Calculated properties

Compound  Symmetry  Method  Energy above the convex hull [meV/atom]  Atomization energy per atom [eV/atom]  Density of states at the Fermi level [per eV per atom]  Sommerfeld constant without mass enhancement [mJ/(mol K²)]  Volumetric mass density [g/cm3]
Ca2AgZn  Amm2  r2SCAN  10  2.40  0.63  5.92  3.96